DFT results

tetragonal ordered MnSn0.5Ge0.5 [I4mm, no. 107] ((001)-plane biaxial strain: +1%) was studied in MACE-MPA-0 (machine-learned potential), where its E_strain equals 0.511 meV atom⁻¹ and its mean in-plane stress σ_∥ (positive = tensile) equals 0.492 GPa.
Within r2SCAN with spin–orbit coupling, hexagonal Al3MnHf3Ge2 [P-62m, no. 189] is found to have a Hf orbital moment for magnetization along [210] of -0.003 μB.